DFT results

r2SCAN gives RuNdAsO [P4/nmm] an electric field gradient (EFG) Vzz at ruthenium nuclei of 4.27 ×10²¹ V/m², a ηQ(Ru) of 0.00, a Ru quadrupolar coupling constant CQ (absolute value) of 47.5 MHz, a highest ν_NQR(Ru) of 14.2 MHz, an electric field gradient (EFG) Vzz at arsenic nuclei of -5.87 ×10²¹ V/m² and a ηQ(As) of 0.00. r2SCAN+rVV10 predicts that a-SiC0.556N0.667 (2.381 g/cm3) (remark: a learned potential made the glass; this method failed its lab check; its conductivities tend to be low) has a κAF at 300 K of 1.11 W/(m·K) and a thermal diffusivity D at T = 300 K of 0.623 mm²/s. r2SCAN+rVV10 gives CoGd4I5 [P-1] a minimum Gd–Co interatomic distance of 2.53 Å and a minimum Gd–I interatomic distance of 3.13 Å. r2SCAN+rVV10 predicts that the (0001) surface of BiGeTe3 [P-31m] has a specific surface energy of 0.14 J/m². r2SCAN gives ScNi4Al8 [I4/mmm] a ΔHf of -0.61 eV atom⁻¹. r2SCAN predicts that IrLaGeSi [Cmcm] has a mean imaginary dielectric constant ε₂ due to interband transitions at wavelengths of 800 to 2500 nm of 25. r2SCAN gives V3Mo3Al2 [R32] a shear modulus of elasticity of 94.1 GPa, a Young's modulus E of 244 GPa, a Poisson coefficient of 0.30, a volumetric mass density of 7.15 g/cc, a bulk modulus (K) of 202 GPa and a universal anisotropy of 0.20. HSE06 gives PbZnCs2Cl6 [Fm-3m] a volumetric mass density of 4.083 g/cc, a mean nearest-neighbour distance of 2.784 Å, an a of 10.69 Å and a mean distance d_avg of the 6 nearest atoms from the Zn site of 2.487 Å. r2SCAN gives Fe4La11Ge6 [C2/m] a ΔHf of -0.57 eV atom⁻¹. HSE06+D3 predicts that gallium fluoride (GaF3) [R-3c] has a calculated Eg (direct) of 7.76 eV. When it is measured, the band gap is 9.8 eV. r2SCAN+U+rVV10 predicts that Mn3CaCl8 [R-3m] has a band gap pressure coefficient of -64.6 meV/GPa, a calculated band-gap deformation potential dE_g/d ln V of 1.29 eV, a calculated dE_g^dir/d ln V of 1.29 eV, a volume dependence of the magnetic moment, ∂ln m/∂ln V of 0.01 and a bulk modulus (K) of 19.9 GPa. r2SCAN+rVV10 gives ZrMnSe3 [P2_1/m] a C11 of 74.1 GPa, a C12 of 23.8 GPa, a C13 of 36.7 GPa, a C22 of 104 GPa, a C23 of 26.1 GPa and a C33 of 102 GPa.